Computed values

Within HSE06, NiAgAl4 (space group P4/mmm) is found to have a unit cell volume of 101.1 Å³ and a number of atoms in the cell of 6.
ThSiO4 (space group I41/amd) was studied in revTPSS, where its cell volume equals 325.6 Å³, its number of formula units Z equals 4 and its volume per atom equals 13.57 Å³.
Within PBE, monoclinic GaAl5PSb4As (space group Pm, #6) is found to have a conventional cell volume (Z = 1) of 327.3 Å³.
monoclinic MgBe2SeS2 (space group Cc, #9) was studied in r2SCAN, where its unit-cell volume (24 atoms) equals 428.9 Å³.
cubic Cr3Sn (space group Pm-3n, #223) was studied in PBEsol, where its unit-cell volume (8 atoms) equals 105.9 Å³.
Within AM05, tetragonal RbKSe (space group P4/nmm, #129) is found to have a unit-cell volume of 225.3 Å³, a number of formula units Z of 2 and a volume per atom of 37.55 Å³.
tetragonal SrAlS2F (space group P4/mmm, #123) was studied in PET-MAD-S 1.6 (machine-learned potential), where its unit cell volume equals 88.36 Å³ and its number of formula units Z equals 1.
tetragonal Be2ZnSe2Te (space group I-4m2, #119) was studied in PBEsol, where its unit-cell volume equals 244.2 Å³, its number of atoms in the cell equals 12 and its volume per atom equals 20.35 Å³.
wurtzite CuCl (space group P63mc) was studied in PET-OMAD-S+D3(BJ) (machine-learned potential), where its unit cell volume equals 71.37 Å³ and its number of formula units Z equals 2.
Within HSE06, tetragonal TmBi2Se4Br (space group P4/mmm, #123) is found to have a unit cell volume (Z = 1) of 239.2 Å³.
Within r2SCAN, tetragonal In2PAs (space group P-4m2, #115) is found to have a volume of the conventional unit cell of 108.3 Å³, a number of formula units Z of 1 and a volume per atom of 27.09 Å³.
Within r2SCAN, YSc2Ga2N5 (space group I4/mmm) is found to have a volume of the unit cell (Z = 2) of 230.7 Å³.